Computed values

- silicon carbide [P3m1, No. 156]: revTPSS unit cell volume 103.3 Å³, number of atoms in the cell 10
- Cu5Sn2Te7 [C2]: PBE unit cell volume (28 atoms) 808.9 Å³, volume per atom 28.89 Å³
- GaHg3La4 [R-3m, No. 166]: PET-OMAD-S (machine-learned potential) unit cell volume (hexagonal axes) 659.6 Å³, number of formula units Z 3
- In6ZnSiN8 [P-42m, No. 111]: r2SCAN unit cell volume 226.5 Å³, number of formula units Z 1
- Ni2Nb2SiGe [Imma, No. 74]: TM unit cell volume (24 atoms) 330.0 Å³
- NbTi5 [Pmmm, No. 47]: PET-MAD-S 1.6 (machine-learned potential) (remark: doubtful: it relaxed to a cell whose proportions differ from the given one's by over 8%) unit cell volume 105.5 Å³, number of atoms in the cell 6
- RuMgLaSrO6 [Pc, No. 7]: r2SCAN unit cell volume (20 atoms) 244.4 Å³
- C11H13N5 [P-1, No. 2]: r²SCAN+rVV10 unit cell volume 540.0 Å³, number of formula units Z 2
- Pt3Ta2 [I4/mmm, No. 139]: optB86b-vdW unit cell volume (10 atoms) 160.5 Å³, volume per atom 16.05 Å³
- perovskite potassium zinc fluoride: PBEsol unit cell volume 66.55 Å³, number of formula units Z 1
- FrLiHgTe2 [I-4m2]: SCAN unit cell volume (Z = 2) 342.9 Å³, volume per atom 34.29 Å³
- SiGe7 [Cm, No. 8]: PBEsol unit cell volume 357.5 Å³, number of formula units Z 2, volume per atom 22.35 Å³
- Mn4Rb8F19 [Pm-3m, No. 221]: HSE06 unit cell volume 595.2 Å³, number of formula units Z 1, volume per atom 19.20 Å³
- tantalum nitride [P-62m, No. 189]: LDA unit cell volume (Z = 3) 66.49 Å³
- Al3CuWNb [R3m, No. 160]: PET-OMAD-S (machine-learned potential) unit cell volume (hexagonal axes, Z = 3) 257.4 Å³
- ytterbium(III) bromide [C2/m, No. 12]: r²SCAN+rVV10 unit cell volume (Z = 4) 525.4 Å³
- Ho3ScO6 [R-3]: r2SCAN unit cell volume (hexagonal axes, Z = 6) 829.8 Å³, volume per atom 13.83 Å³
- Te2O2SeS [Pm, No. 6]: rev-vdW-DF2 (remark: doubtful: it relaxed to a cell whose proportions differ from the given one's by over 8%) unit cell volume (6 atoms) 114.6 Å³, volume per atom 19.11 Å³
- AlZnCo3Ca [P2/m, No. 10]: r²SCAN+rVV10 unit cell volume 90.24 Å³, number of formula units Z 1
- W2MoSi6 [C222]: optB88-vdW unit cell volume (Z = 2) 248.0 Å³
- cuprous aluminum tetrachloride [P2/m, No. 10]: PBE+D3(BJ) unit cell volume 124.1 Å³, number of formula units Z 1, volume per atom 20.68 Å³
- W4Ta2CN5 [Cm, No. 8]: PET-OMat-S (machine-learned potential) unit cell volume 254.7 Å³, number of atoms in the cell 24, volume per atom 10.61 Å³
- NaFeO2 [Pna21]: PBE0 unit cell volume 217.9 Å³, number of formula units Z 4, volume per atom 13.62 Å³
- A15 V3Sb: PBE unit cell volume (Z = 2) 119.9 Å³